Simulation summary

HfMoBeSi (Amm2) by DFT-LDA => total magnetic moment per formula unit 0.00 μB
ErMgGa (P$\bar{6}$2m) by r²SCAN (remark: 4f moments left out) => total magnetic moment per formula unit 0.00 μB
Ca3PI3 (I4132) by r²SCAN => total magnetic moment per formula unit 0.00 μB
La3SbTe3 (C2) by r²SCAN+rVV10 => total magnetic moment per formula unit 0.00 μB
K4PdS3 (Immm) by optB86b-vdW => total magnetic moment per formula unit 0.00 μB
Zr$_{2}$Ir$_{3}$Pt$_{3}$ (P6$_{3}$/mmc) by r²SCAN => total magnetic moment per formula unit 0.00 μB
CeNiSi$_{2}$ (Cmcm) by r²SCAN => total magnetic moment per formula unit 0.00 μB
Tl$_{3}$NpV$_{2}$S$_{6}$ (C2/m) by r²SCAN => total magnetic moment per formula unit 8.00 μB
CoTe$_{6}$Br$_{3}$ (R$\bar{3}$c) by GGA-PBE => total magnetic moment per formula unit 0.00 μB
Mn$_{3}$Ni (I4/mmm) by OFR2 (remark: doubtful) => total magnetic moment per formula unit 1.97 μB
Ti$_{6}$WN$_{8}$ (Fm$\bar{3}$m) by r²SCAN => total magnetic moment per formula unit 0.00 μB
Mg$_{5}$PbBi$_{2}$ (R$\bar{3}$m) by r²SCAN => total magnetic moment per formula unit 0.00 μB